Simulation summary

Within PBEsol, ZnLi2Au (F-43m) is found to have an intraband plasma energy for polarisation parallel to the basal plane of 7.499 eV, a Drude plasma energy ħω_p along the c axis of 7.493 eV, an ab-plane ρ × λ of 8.847 10⁻¹⁶ Ω m² and a bulk resistivity × MFP, c direction of 8.855 10⁻¹⁶ Ω m².